Simulation summary

Q: What does r2SCAN-L give for ZrWMn4 (F-43m)?
A: The unit cell volume (Z = 4) is 316.8 Å³.